DFT results

Formula, Space group, Method, Result
D03 LaMg3, -, isotropic Eliashberg theory in r²SCAN, isotropic Eliashberg T_c (r2SCAN) 0.0 K
LaY5N6, "C2/m, monoclinic", DFT (r2SCAN), elastic modulus c46 -2.4 GPa
NaCl2F8, "C2/c, monoclinic", DFT (r2SCAN), electron effective mass m_e* at 2° to [101] 12 m0; electron effective mass m_e* at 21° to [10−1] 40 m0
SrAu10Sn, Pmmm, DFT (r2SCAN), mean atoms-in-molecules (AIM) charge on Sr 1.52 e; mean atoms-in-molecules (AIM) charge on Au -0.22 e; mean atoms-in-molecules (AIM) charge on Sn 0.69 e